Calculated properties

[PBEsol] ZrGeO4 (zirconium germanate) (Cmmm): unit cell volume (12 atoms) = 133.3 Å³
[r²SCAN] yttrium vanadium iridium germanide Y2VIr4Ge3 (P-4m2): unit cell volume (10 atoms) = 176.3 Å³, volume per atom = 17.63 Å³
[PBEsol] GePbCSn (P3m1): unit cell volume (4 atoms) = 88.43 Å³
[r²SCAN+rVV10] niobium platinum boride Nb2Pt9B4 (P4/mmm): unit cell volume (Z = 1) = 227.7 Å³, volume per atom = 15.18 Å³
[PBE] BaB2O2F4 (C2): unit cell volume (18 atoms) = 268.7 Å³
[PBE+D3(BJ)] intermetallic LiPb (Fdd2): unit cell volume = 736.1 Å³, number of atoms in the cell = 32
[PBEsol] lithium cadmium indium selenide LiCdInSe3 (P1): unit cell volume = 158.9 Å³, number of atoms in the cell = 6
[r²SCAN] intermetallic PaRu2Ga (Fm-3m): unit cell volume (Z = 4) = 273.1 Å³, volume per atom = 17.07 Å³
[PBE] BAlN2 (R-3m): unit cell volume (hexagonal axes, 12 atoms) = 83.61 Å³
[SevenNet-0 (machine-learned potential)] Co2Ag (P-3m1): unit cell volume = 80.19 Å³, number of formula units Z = 2, volume per atom = 13.37 Å³
[rev-vdW-DF2] tin rhenium telluride SnReTe4 (P2/m): unit cell volume = 168.8 Å³, number of atoms in the cell = 6
[HSE12] Zn2La2CuAgP4 (Cm): unit cell volume (20 atoms) = 406.3 Å³
[r²SCAN+U] Cr7(PO4)6 (P-1): unit cell volume (37 atoms) = 404.8 Å³
[TPSS] calcium rhodium arsenide CaRhAs (P42/mmc): unit cell volume = 150.1 Å³, number of formula units Z = 2
[WC] Zr4CN3 (P2/m): unit cell volume = 97.27 Å³, number of atoms in the cell = 8, volume per atom = 12.16 Å³
[PET-OMAD-S (machine-learned potential)] intermetallic Nb5V (C2/m): unit cell volume = 201.8 Å³, number of formula units Z = 2, volume per atom = 16.82 Å³
[r²SCAN+D3] xenotime-type lutetium phosphate: unit cell volume = 272.9 Å³, number of formula units Z = 4, volume per atom = 11.37 Å³
[HSE06] lithiotantite (LiTa3O8): unit cell volume = 550.6 Å³, number of atoms in the cell = 48
[rigid-ion Morse (force field)] bridgmanite (magnesium metasilicate) (Pnma): unit cell volume (Z = 4) = 173.7 Å³, volume per atom = 8.683 Å³
[GFN1-xTB (tight binding)] Ge4C (C2/m): unit cell volume = 385.1 Å³, number of atoms in the cell = 20, volume per atom = 19.26 Å³
[MACE-MPA-0 (machine-learned potential)] titanium tin oxide TiSn3O8 (Pmmm): unit cell volume (Z = 1) = 128.0 Å³
[PET-OMAD-S (machine-learned potential)] barium calcium magnesium phosphide BaCaMg4P4 (Cmmm): unit cell volume (20 atoms) = 444.1 Å³
[SevenNet-0 (machine-learned potential)] intermetallic V2Fe2Co3 (R3m): unit cell volume (hexagonal axes, 21 atoms) = 246.2 Å³
[r²SCAN] zirconium arsenide Zr2As (P4/nmm): unit cell volume (Z = 2) = 118.9 Å³